Calculated properties

Task: estimate the r2SCAN result for orthorhombic Co5B16 (No. 51).
Answer: F_vib(50 K) 101 meV atom⁻¹, F_vib(100 K) 101 meV atom⁻¹, F_vib(200 K) 97 meV atom⁻¹, F_vib(298 K) 89 meV atom⁻¹, F_vib(600 K) 34 meV atom⁻¹ and F_vib(1000 K) -89 meV atom⁻¹

Task: estimate the r2SCAN result for monoclinic Al2Se4O11 (No. 7).
Answer: per-axis rms displacement of Al atoms from equilibrium at 0 K 0.045 Å, per-axis rms displacement of Se atoms from equilibrium at 0 K 0.038 Å and per-axis rms displacement of O atoms from equilibrium at 0 K 0.059 Å

Q: What does r2SCAN+rVV10 give for LiBC4N4 (P-43m)?
A: The enthalpy of formation is -0.02 eV per atom.

Q: What does HISS give for a (100)-oriented slab of SrBa2S3 (parent-cubic {110} orientation, thickness of about 11 Å, with replacement of the outermost barium by lead)?
A: The CBM depth below vacuum is 3.51 eV.

Q: What does r2SCAN give for Ni2Cu2InSb (P-6m2)?
A: The computed VBM–CBM gap is 0.00 eV.

Task: estimate the r2SCAN with spin–orbit coupling result for electrons in LiH4IO6·H2O (P-1).
Answer: highest power factor normalised by the relaxation time at 300 K 3.5 ×10¹⁰ W/(m K² s), highest power factor normalised by the relaxation time at 600 K 8.5 ×10¹⁰ W/(m K² s) and highest power factor normalised by the relaxation time at 900 K 13 ×10¹⁰ W/(m K² s)

Task: estimate the r2SCAN result for weberite-type calcium pyroantimonate.
Answer: mean atoms-in-molecules (AIM) charge on Ca 1.63 e, mean atoms-in-molecules (AIM) charge on Sb 3.11 e and mean atoms-in-molecules (AIM) charge on O -1.36 e

Task: estimate the r2SCAN result for monoclinic GaPtRh6 (No. 12).
Answer: DOS at the Fermi level 1.16 per eV per atom

Task: estimate the r2SCAN result for monoclinic Y3SbO3 (No. 12).
Answer: F_vib(50 K) 46 meV atom⁻¹, F_vib(100 K) 44 meV atom⁻¹, F_vib(200 K) 29 meV atom⁻¹, F_vib(298 K) 6 meV atom⁻¹, F_vib(600 K) -106 meV atom⁻¹ and F_vib(1000 K) -312 meV atom⁻¹

Task: estimate the r2SCAN shifted to the HSE06 gap result for tetragonal Na3O3N (No. 108).
Answer: static refractive index n(0) 1.81, electronic dielectric constant 3.28, real part of the complex refractive index at 589 nm 2.23, long-wavelength birefringence 0.066, birefringence at a wavelength of 589 nm 0.122 and optical absorption edge at 1 μm⁻¹ (direct transitions only) 2.39 eV

Task: estimate the PBEsol result for orthorhombic NiCoFe2B4 (No. 38) ((010) in-plane biaxial strain of -0.5%).
Answer: computed VBM–CBM gap 0.00 eV

Task: estimate the MACE-MPA-0 (machine-learned potential) result for TaCoPt2Al4 (P4/mmm) (remark: without LO-TO splitting).
Answer: top zone-centre optical mode 311 cm^-1

Q: What does r2SCAN give for orthorhombic In3Au2AgYCa2 (No. 38)?
A: The electric field gradient Vzz at Ag is 4.01 ×10²¹ V/m² and the EFG asymmetry (Ag) is 0.55.

Q: What does r2SCAN with HSE06 band edges give for NbSi2 on O-terminated diamond(111) (remark: this method failed its lab check)?
A: The Schottky barrier Φn is 2.81 eV and the Schottky barrier Φp is 2.48 eV.

Task: estimate the r2SCAN with the gap of HSE06, with independent particles result for orthorhombic Rh4InY3O12 (No. 26).
Answer: extinction coefficient k of the film at 193 nm 1.12 and n (film, λ = 193 nm) 2.34

Q: What does r2SCAN give for orthorhombic Ni2La7S2 (No. 44)?
A: The number of electrons in occupied 3p states per S atom is 4.6 and the band center ε_3p − EF of occupied S states is -4.43 eV.

Task: estimate the r2SCAN result for RbMnAtO6 (P312).
Answer: computed VBM–CBM gap 1.28 eV

Task: estimate the r2SCAN result for trigonal Th2PON (No. 156) (300 K).
Answer: lattice thermal conductivity along the a axis 15 W/(m K), κL,b 15 W/(m K) and κL,c 12 W/(m K)

Task: estimate the r2SCAN result for PdAg5 (Cmmm) (+0.8% biaxial strain in the (100) plane).
Answer: longest Pd bond length in the first coordination shell 2.882 Å and (100) out-of-plane strain -1.141 %

Q: What does r2SCAN with spin–orbit coupling give for orthorhombic GaZn2O2N (No. 36)?
A: The intrinsic electron or hole concentration at 900 K is 4.2e+15 per cm³.

Task: estimate the r2SCAN result for monoclinic VBaF7 (No. 11).
Answer: per-axis rms displacement of Ba atoms from equilibrium at 0 K 0.039 Å, per-axis rms displacement of V atoms from equilibrium at 0 K 0.041 Å and per-axis rms displacement of F atoms from equilibrium at 0 K 0.071 Å

Task: estimate the BEEF-vdW result for a substitutional Sb impurity at the As site in tetragonal La4GeAs2 (No. 122) (1 in every 8 substituted).
Answer: near-Fermi-level density of states (DOS, window half-width ≈ 0.4 eV) 0.864 states/eV per atom

Q: What does r2SCAN give for trigonal Bi2MgO6 (No. 162)?
A: The wavenumber of the lowest-lying optical phonon at the Brillouin zone centre (negative if imaginary) is 49.11 cm^-1.

Task: estimate the HSE06 result for cubic rubidium lead trichloride.
Answer: theoretical density 3.621 g cm⁻³, ⟨dNN⟩ 3.074 Å, unit-cell parameter a 5.677 Å and minimum pair distance r_min around Pb sites 2.839 Å

Task: estimate the r2SCAN+rVV10 result for orthorhombic SnNa2K3P3 (No. 64).
Answer: electron band mass 0.26 mₑ

Q: What does WC give for orthorhombic GaAlNb2Zr2 (No. 63)?
A: The near-Fermi-level density of states (DOS, window half-width ≈ 0.4 eV) is 0.816 states/eV per atom.

Q: What does r2SCAN+rVV10 give for alpha-caesium lead triiodide (No. 221)?
A: The m*_DOS (electrons) is 0.73 mₑ, the Nc at 300 K is 1.6e+19 per cm³, the energy distance from the lowest conduction band to the next is 0.00 eV, the effective mass of a hole (m*h) is 0.15 mₑ, the valence-band density-of-states effective mass is 0.14 mₑ and the hole effective density of states (Nv) at 300 K is 1.3e+18 per cm³.

Task: estimate the r2SCAN result for monoclinic Ba2TeO5 (No. 5).
Answer: VB1–VB2 splitting 0.31 eV

Q: What does r2SCAN+rVV10 give for orthorhombic In2Ca3As4(110) surface (No. 58) (terminated by As over In, Ca and As)?
A: The As surface-atom displacement along the outward normal, referenced to the slab center is -0.14 Å.

Q: What does r2SCAN give for SrSc2HfO6 (R-3)?
A: The computed minimum direct band gap is 5.047 eV.

Task: estimate the r2SCAN result for rhombohedral TiHfPb2O6 (No. 146).
Answer: computed Kane energy EP of the lowest direct interband transition 0.30 eV

Task: estimate the r2SCAN result for monoclinic MgAlO5P (No. 14).
Answer: shear modulus of elasticity 46.7 GPa, Young's modulus of elasticity 120 GPa, Poisson's ratio ν 0.28, theoretical density 2.72 g cm⁻³, bulk modulus 89.5 GPa and A^U 0.44
Experiment gives MgAlO5P (α, monoclinic) a density of 2.708 g/cm³ (298 K, calculated from X-ray cell).